DFT results

## orthorhombic Sc3BO6 (Pnma, #62)
r2SCANh results
volume: 11 A^3/atom

## tetragonal InAlZnSiN4 (I-4, #82)
DFT (LDA) results
remark: doubtful: it includes the strain energy of another functional's geometry
mixing energy relative to ZnAl2SiN4 and ZnIn2SiN4 in the I-42m structure: -4.590 meV atom⁻¹

## cubic NbAu3Te4 (P-43m, #215), p-type carriers
HSE06 with spin–orbit coupling results
max. power factor/τ (Seebeck magnitude ≥ 100 μV/K, T = 300 K): 4.5 ×10¹⁰ W/(m K² s)
max. power factor/τ (Seebeck magnitude ≥ 100 μV/K, T = 600 K): 15 ×10¹⁰ W/(m K² s)

## tetragonal Ni2GdB2C (I4/mmm, #139)
DFT-r2SCAN results
formation energy from the elements: -0.5 eV/atom

## hexagonal PdMgEr (P-62m, #189)
DFT-r2SCAN results
density: 7.86 g/cm3
energy relative to the most stable decomposition products: -16 meV atom⁻¹
DOS at EF: 0.73 per eV per atom

## rhombohedral GaFe3Mn2S8 (R-3m, #166)
DFT-r2SCAN results
remark: doubtful: the cell isn't fully relaxed
volume: 17 A^3/atom

## BaAl2P2 (P21/c)
DFT-r2SCAN results
stiffness coefficient c11: 92.2 GPa
stiffness coefficient c12: 20.5 GPa
stiffness coefficient c13: 38.9 GPa
stiffness coefficient c22: 80.2 GPa
stiffness coefficient c23: 37.0 GPa
stiffness coefficient c33: 83.2 GPa

## triclinic C4H9CaCl2N3O11 (P-1, #2)
r2SCAN+rVV10 results
ΔE(VB1–VB2): 0.04 eV

## rhombohedral WCa2SrO6 (R-3, #148)
DFT-r2SCAN results
ΔE_hull: 98 meV atom⁻¹
cohesive energy (E_coh): 6.06 eV/atom
density: 5.23 g/cm3
formation energy E_f calculated with spin–orbit coupling (SOC): -2.960 eV/atom

## HfTiO4 (I41/a), Ti on Hf's site
r2SCAN with HSE06 band edges results
number of unpaired electrons (q = +2): 0.00
number of unpaired electrons (q = 0): 0.00
number of unpaired electrons (q = -1): 1
number of unpaired electrons (q = -2): 2

## tetragonal InCuGeS4 (I-4, #82), 300 K
DFT-r2SCAN results
a-axis phonon thermal conductivity κph: 6.5 W m⁻¹ K⁻¹
phonon thermal conductivity along b: 6.5 W m⁻¹ K⁻¹
lattice thermal conductivity along [001]: 10 W m⁻¹ K⁻¹

## tetragonal AlCo6Ge (P4/mmm, #123), neutral cobalt monovacancy (V_Co) (site 3 of 3), 32-atom simulation cell
DFT-PBEsol results
DOS near EF (about ±0.4 eV): 1.185 states/eV per atom
spin polarization near the Fermi level: -62.51 %
total spin moment per cell: 29.72 μ_B
largest atomic spin magnetic moment: 1.738 μ_B